{"formula": "PdCs2Se2", "sg": "Immm", "xc": "WC", "conventional cell volume (Z = 2) [Å³]": 312.2}
{"formula": "Pt2Ga3", "sg": "P-3m1", "xc": "rSCAN", "cell volume V (Z = 1) [Å³]": 81.88}
{"formula": "AuPtNa4", "sg": "I422", "xc": "PBEsol", "cell volume V [Å³]": 282.2, "number of atoms in the cell": 12, "volume per atom [Å³]": 23.52}
{"formula": "SnK2As2", "sg": "Ibam", "xc": "r2SCAN", "unit-cell volume (20 atoms) [Å³]": 679.3}
{"formula": "Al2Na2Po3Te", "sg": "Fmm2", "xc": "PBEsol", "volume of the conventional unit cell (Z = 4) [Å³]": 949.6}
{"formula": "La2TiN2Te2", "sg": "I4/mmm", "xc": "HSE06", "unit-cell volume [Å³]": 302.7, "number of atoms in the cell": 14}
{"formula": "rock-salt HgS", "sg": "Fm-3m", "xc": "r²SCAN+D3(BJ)", "cell volume V [Å³]": 166.3, "number of atoms in the cell": 8}
{"formula": "AlFeSrGe2", "sg": "P3m1", "xc": "r2SCAN", "cell volume V [Å³]": 112.2, "number of formula units Z": 1}
{"formula": "K2CaC2O6", "sg": "R-3m", "xc": "r²SCAN, at 300 K with vibrations", "volume of the unit cell (hexagonal axes) [Å³]": 462.0, "number of atoms in the cell": 33}
{"formula": "EuKPSe4", "sg": "P2_1/m", "xc": "PBEsol", "unit cell volume [Å³]": 393.4, "number of atoms in the cell": 14, "volume per atom [Å³]": 28.10}
{"formula": "PdCa4O6", "sg": "R-3c", "xc": "r2SCAN", "volume of the unit cell (hexagonal axes) [Å³]": 840.4, "number of atoms in the cell": 66}
{"formula": "3R-MoSSe", "xc": "PET-OMAD-S+D3(BJ) (machine-learned potential)", "unit-cell volume (hexagonal axes, 9 atoms) [Å³]": 155.9}